Simulation summary

crystal & symmetry & functional & result \\
\hline
ordered Nb$_{0.8}$Ta$_{0.2}$N & I4/mmm & r²SCAN & cell volume (20 atoms) 215.2 Å³ \\
CsY$_2$InSe$_4$ & Pm & r²SCAN & cell volume (8 atoms) 259.0 Å³; volume per atom 32.37 Å³ \\
Ca2YS3 & P-3m1 & r2SCAN+D3(BJ)-ATM & cell volume (Z = 1) 131.5 Å³; volume per atom 21.92 Å³ \\
TiCo$_2$NiSi$_4$ & Pm & GGA-PBEsol & cell volume 98.56 Å³; number of atoms in the cell 8 \\